DFT results

Crystal  Symmetry  System  Functional  Remark  Result  lab value
zircon-type HoVO4  -  -  r2SCAN  -  hole eff. mass (ab plane) 3.5 m0; hole effective mass along c 6.8 m0  -
LaCuSnSe3  #11  -  r2SCAN+SOC  The undoped crystal's own electrons and holes change the coefficient by 10 μV/K or more up to 10¹⁸ per cm³ at 900 K, and the second set's often at heavier doping and lower temperature too. Those values hang on the gap, and on giving electrons and holes the same relaxation time. r2SCAN usually makes a gap too narrow  Seebeck coefficient at zero doping and T = 600 K -196 uV/K; Seebeck coefficient at zero doping and T = 900 K -200 uV/K  -
amorphous Ge22In14S58Se6  -  -  r2SCAN+rVV10  a learned potential made the glass  dens. 3.519 g/cm³; modulus of elasticity in tension 26.994 GPa; mean coordination 2.937; average bond distance 2.376 Å; E_form -0.384 eV per atom  -
NaMgAs  #129  (100) slab, top layer a half layer of NaMgAs, then NaMgAs  r2SCAN  -  calculated Eg(surface) 0.98 eV  -
Ca3ZrSi2O9  P21/c  -  r2SCAN  -  wavenumber of the most intense infrared band 856 cm^-1; integrated molar absorption coefficient of the strongest IR band 693 km/mol; total IR intensity 11561 km/mol; highest LO frequency of the IR-active modes 1090 cm^-1  -
Dy2O3  #206  -  PBEsol  -  E_form -3.7 eV per atom  formation enthalpy -445.2 kcal/mol (298 K)
MgZnO2  R-3m  -  r2SCAN  -  abs(CQ) for Zn 68.1 MHz; highest nuclear quadrupole resonance frequency of zinc 20.4 MHz; Vzz at the O nucleus 7.93 ×10²¹ V/m²; electric field gradient asymmetry η at the oxygen nucleus 0.00; abs(CQ) for O 4.91 MHz; highest nuclear quadrupole resonance frequency of oxygen 1.47 MHz  -
Mg2HgSe3  #9  Tl on the Hg site (Tl_Hg), 1 in 6  PBEsol  doubtful  M_tot per cell 0.500 μB; maximum local spin moment 0.094 μB  -
Ca4Bi2Te  #122  p-type conduction  HSE06+SOC  -  thermoelectric power at 900 K and a carrier density of 1e+18 cm⁻³ 521 uV/K; thermoelectric power at 900 K and a carrier density of 1e+19 cm⁻³ 331 uV/K; thermoelectric power at 900 K and a carrier density of 1e+20 cm⁻³ 163 uV/K  -
Na2MnNpTe4  #10  -  r2SCAN+rVV10  -  Vzz at the Mn nucleus 2.19 ×10²¹ V/m²; electric field gradient asymmetry η at the manganese nucleus 0.40; abs(CQ) for Mn 17.5 MHz; highest nuclear quadrupole resonance frequency of manganese 5.10 MHz  -
ordered W0.5Mo0.5Se0.25Te1.75  #156  -  HSE06  -  calculated energy band gap 0.8 eV  -
TbBi2O4Br  #123  antisite Bi on the Tb sublattice (Bi_Tb)  r2SCAN with HSE06 band edges  further charges may be stable  full width at half maximum of the emission band at 300 K for electron capture at charge +1 0.52 eV  -
C18H16N2O4  #2  -  r2SCAN+rVV10  -  density of states effective mass for electrons 6.1 m0; conduction band effective density of states Nc at 300 K 3.8e+20 per cm³; splitting between the lowest and second-lowest conduction bands 0.14 eV; hole effective mass mp* 8.9 m0; mh* (DOS) 7.1 m0; effective density of states for holes at T = 300 K 4.7e+20 per cm³  -
Li2MnSiO4  #7  at 300 K  r2SCAN+U  -  lattice thermal conductivity along the a axis 8.8 W m-1 K-1; b-direction phonon thermal conductivity kph 7.0 W m-1 K-1; κL along c 7.8 W m-1 K-1  -
BaNb2O6  Pbam  neutral Ba vacancy, Ba-rich  r2SCAN  -  change in total magnetization 0.0 μB  -
Sr2Ag2ZrS5  #12  -  HSE06+SOC  -  undoped electrical conductivity over relaxation time along the best-conducting direction at 600 K 0.00013 ×10¹⁸ per Ω m s; undoped electrical conductivity over relaxation time along the best-conducting direction at 900 K 0.010 ×10¹⁸ per Ω m s; σ/τ (no doping, second principal direction, T = 600 K) 3.9e-05 ×10¹⁸ per Ω m s; σ/τ (no doping, second principal direction, T = 900 K) 0.0027 ×10¹⁸ per Ω m s; undoped electrical conductivity over relaxation time along the third principal axis at 600 K 2.3e-05 ×10¹⁸ per Ω m s; undoped electrical conductivity over relaxation time along the third principal axis at 900 K 0.0017 ×10¹⁸ per Ω m s  -
Cs2PdCdBr6  #139  -  HSE06  doubtful: two programs disagree under PBEsol  cell length c 11.83 Å  -
Fe5Ni6Al  #71  -  BEEF-vdW  -  magnetic moment per atom 1.3 μ_B/atom  -
Nb3P2  P4/mbm  -  r2SCAN  -  E_form -0.8 eV per atom  -
K2RaU2O7  #139  -  r2SCAN+U  -  size of the spin moment per uranium atom with spin-orbit interaction included 0.79 μB  -
YbIn  Pm-3m  -  r2SCAN  One compound that might be among its lowest competing phases, Yb28In11 (structure by analogy, space group Imm2, with 39 atoms in its primitive cell), went uncalculated, so the energy above the hull may be too low  E_above_hull 0.0 meV/atom  -
Mg3TiIr2  Fd-3m  -  r2SCAN  -  reflectivity for light of wavelength 450 nm 62 %; reflectivity for light of wavelength 550 nm 55 %; reflectivity for light of wavelength 633 nm 49 %; reflectivity for light of wavelength 650 nm 48 %  -
La2Pd4GeSb3  #115  -  r2SCAN  -  mean atomic volume 22 Å³ per atom  -
LiCu2GaS4  I-4  -  r2SCAN  -  K0 63 GPa  -
CrCuAu6  P4/mmm  -  r2SCAN  -  magnetic moment per atom 0.6 μ_B/atom  -
ZnMnInS4  Imma  -  r2SCAN  -  F_vib including zero-point energy at 50 K 36 meV/atom; F_vib including zero-point energy at 100 K 33 meV/atom; F_vib including zero-point energy at 200 K 17 meV/atom; F_vib including zero-point energy at 298 K -10 meV/atom; F_vib including zero-point energy at 600 K -134 meV/atom; F_vib including zero-point energy at 1000 K -357 meV/atom  -
W2Si  #140  -  r2SCAN  -  magnetic moment per atom 0.0 μ_B/atom  -
ordered InSb0.5P0.5  #122  -  AMSET without the carriers' screening of phonons (r2SCAN's bands fitted to HSE06's, with spin-orbit coupling)  -  relative contribution of polar optical phonons to hole scattering in the pure crystal at 600 K 89 %; thermoelectric power factor (PF) anisotropy ratio, best/worst axis, with hole doping optimized for the best axis (AMSET, T = 600 K) 1.0; peak thermoelectric power factor (PF) for holes along the most favorable axis calculated with AMSET at 600 K 30.0 μW/(cm K²); electrical conductivity σ computed with AMSET for 10¹⁹ cm⁻³ hole doping at 600 K 106 S/cm; μh (p = 10¹⁹ cm⁻³, 600 K, AMSET) 66 cm²/(V s)  -
NaErO2  C2/c  N on O's site, site 8f at 0.23 0.31 0.71  r2SCAN with HSE06 band edges  -  zero-phonon transition energy for electron capture by the q = 0 defect 3.38 eV; dFC (electron capture, initial charge state 0) 1.16 eV; average vibrational quantum for electron capture by a centre of charge 0 46 meV; lower limit of the Huang-Rhys parameter for electron capture at q = 0 25.4; classical electron capture barrier ΔEb (initial charge 0) 1.06 eV; photoluminescence peak energy for radiative recombination of a conduction-band electron with the defect in charge state 0 2.22 eV  -
C20H14F4I2N2O4  P-1  -  r2SCAN+rVV10  -  shear modulus μ 4.8 GPa; modulus of elasticity in tension 12.6 GPa; ν 0.32; crystallographic density Dx 2.15 g/cm³; incompressibility K 10.3 GPa; universal anisotropy index A^U 6.7  -
Hf2TiN3  #139  -  r2SCAN  -  visible light transmittance of a 10 nm film 48 %; width of the hyperbolic region 0.51 eV; mean interband ε″ (800–2500 nm) 11  -
Nb2P4O15  P21  interstitial Li, in the growth that favours it most  r2SCAN with HSE06 band edges  -  formation energy (charge +1, Fermi level at VBM) -2.66 eV; formation energy (charge 0, Fermi level at VBM) 1.73 eV  -